Computed values

crystal  symmetry  system  theory  remark  result
hexagonal Li2O2  P63/mmc  Cl on O's site, in equilibrium with the phases into which the crystal would decompose  r²SCAN with HSE06 band edges  -  E_f(q = +1, E_F = E_VBM) 1.70 eV; E_f(q = 0, E_F = E_VBM) 2.57 eV; E_f(q = -1, E_F = E_VBM) 4.82 eV
ordered CuInSe1.5S0.5  #5  Mg replacing Cu, at the defect's most favorable μ limit  r²SCAN with HSE06 band edges  further charges may be stable  E_f(q = +1, E_F = E_VBM) -0.22 eV; E_f(q = 0, E_F = E_VBM) 0.65 eV
chalcopyrite MgSiAs2  I-42d  Si on As's site, in the growth that favours it most  r²SCAN with HSE06 band edges  -  E_f(q = +1, E_F = E_VBM) 1.62 eV; E_f(q = 0, E_F = E_VBM) 1.70 eV; E_f(q = -1, E_F = E_VBM) 2.49 eV
In2MoO10Te2  #14  Mg replacing In, Wyckoff site 4e at 0.18, 0.74, 0.13, growth conditions giving the lowest defect formation energy  r²SCAN+rVV10 with HSE06 band edges  -  E_f(q = -1, E_F = E_VBM) 2.40 eV
CrO3  Ama2  F on O's site, site 4b at 0.25 0.28 0.13, in equilibrium with the phases into which the crystal would decompose  r²SCAN+rVV10 with HSE06 band edges  -  E_f(q = +1, E_F = E_VBM) -1.08 eV; E_f(q = 0, E_F = E_VBM) 0.61 eV
SnZn2Se4  #82  Al replacing Zn, Wyckoff position 2c at (0, 0.5, 0.25), growth conditions giving the defect its lowest formation energy  r²SCAN+rVV10 with HSE06 band edges  -  E_f(q = +1, E_F = E_VBM) -0.81 eV; E_f(q = 0, E_F = E_VBM) 0.94 eV
ordered Cd0.75Zn0.25S  #215  S antisite on the Zn site, at the defect's most favorable μ limit  r²SCAN with HSE06 band edges  -  E_f(q = +3, E_F = E_VBM) 1.46 eV; E_f(q = +2, E_F = E_VBM) 1.16 eV; E_f(q = +1, E_F = E_VBM) 1.36 eV; E_f(q = 0, E_F = E_VBM) 2.21 eV; E_f(q = -1, E_F = E_VBM) 3.92 eV; E_f(q = -2, E_F = E_VBM) 6.00 eV
ordered BeTe0.6Se0.4  #119  F replacing Se, at the defect's most favorable μ limit  r²SCAN with HSE06 band edges  -  E_f(q = +1, E_F = E_VBM) 0.84 eV; E_f(q = -1, E_F = E_VBM) 4.76 eV
rock-salt MgS  Fm-3m  Cl on S's site, in the growth that favours it most  r²SCAN with HSE06 band edges  further charges may be stable  E_f(q = +1, E_F = E_VBM) -2.40 eV; E_f(q = 0, E_F = E_VBM) 1.38 eV
Ga2CuAsSe2  #119  Dy replacing Cu, at the defect's most favorable μ limit  r²SCAN with HSE06 band edges  further charges may be stable  E_f(q = +2, E_F = E_VBM) 1.33 eV; E_f(q = +1, E_F = E_VBM) 2.18 eV; E_f(q = 0, E_F = E_VBM) 3.05 eV
LiPrO2  P21/c  Mg on Pr's site, in the growth that favours it most  r²SCAN with HSE06 band edges  -  E_f(q = +1, E_F = E_VBM) 2.00 eV; E_f(q = 0, E_F = E_VBM) 2.49 eV; E_f(q = -1, E_F = E_VBM) 3.31 eV
Sc2CdSe4  #227  interstitial Sc, at the defect's most favorable μ limit  r²SCAN+rVV10 with HSE06 band edges  further charges may be stable  E_f(q = +3, E_F = E_VBM) -1.51 eV; E_f(q = +2, E_F = E_VBM) -0.49 eV; E_f(q = +1, E_F = E_VBM) 0.64 eV; E_f(q = 0, E_F = E_VBM) 1.99 eV
ordered CdTe0.5Se0.5  #122  F replacing Te, at the defect's most favorable μ limit  r²SCAN+rVV10 with HSE06 band edges  -  E_f(q = +1, E_F = E_VBM) 0.33 eV; E_f(q = -1, E_F = E_VBM) 2.90 eV
ordered Hg0.5Cd0.5Te  #31  F replacing Te, Wyckoff 2a (0, 0.42, 0.87), at the chemical potential limit that most favors the defect  r²SCAN+rVV10 with HSE06 band edges  -  E_f(q = +1, E_F = E_VBM) 0.90 eV; E_f(q = -1, E_F = E_VBM) 1.99 eV
SrMgP3O2N5  P21/c  Mn on Mg's site, in the growth that favours it most  r²SCAN with HSE06 band edges  -  E_f(q = -1, E_F = E_VBM) 5.84 eV; E_f(q = -2, E_F = E_VBM) 11.84 eV; E_f(q = -3, E_F = E_VBM) 16.66 eV
BiLuO3  #62  Bi antisite on the Lu site, at the defect's most favorable μ limit  r²SCAN with HSE06 band edges  further charges may be stable  E_f(q = +2, E_F = E_VBM) -1.31 eV